{"formula": "Zn3Ag", "sg": "Cmcm", "xc": "DFT-r2SCAN", "elastic stiffness constant C44 [GPa]": 48.7, "elastic stiffness constant C55 [GPa]": 52.3, "elastic stiffness constant C66 [GPa]": 32.9}